DFT results

| Crystal | Space group | Theory | Result |
|---|---|---|---|
| Pt2Pd3 | I4/mmm | SevenNet-l3i5 (machine-learned potential) | cell volume 155.1 Å³; number of formula units Z 2 |
| Sr3AsN | Pnma | PBE | unit cell volume (Z = 4) 535.4 Å³ |
| CdTbCsSe3 | Cmcm | MS2 | cell volume (Z = 4) 761.0 Å³; volume per atom 31.71 Å³ |
| Zn5Rh2Ba5 | C2/m | r2SCAN | volume of the unit cell (24 atoms) 742.1 Å³ |
| Ni5V | C2/m | r2SCAN | unit cell volume (Z = 2) 128.7 Å³ |
| Al12MoTaTi2 | P4/mmm | PET-MAD-S 1.6 (machine-learned potential) | volume of the unit cell 246.2 Å³; number of formula units Z 1 |
| BaNbAs | P4/nmm | r2SCAN+rVV10 | volume of the unit cell (Z = 2) 180.7 Å³ |
| trigonal ZrLi2F6 | - | SevenNet-l3i5 (machine-learned potential) | volume of the conventional unit cell (Z = 1) 104.8 Å³ |
| Tl6SBr4 | P4/mnc | r2SCAN+rVV10 | unit cell volume (22 atoms) 693.7 Å³ |
| UThC2 | R-3m | r2SCAN | volume of the conventional unit cell (hexagonal axes, Z = 3) 202.6 Å³; volume per atom 16.88 Å³ |
| PbSi4Ge4C | P1 | PBEsol | cell volume V (10 atoms) 201.7 Å³; volume per atom 20.17 Å³ |
| Sn3CaBa | P4_2/mmc | r2SCAN | cell volume V 330.4 Å³; number of formula units Z 2; volume per atom 33.04 Å³ |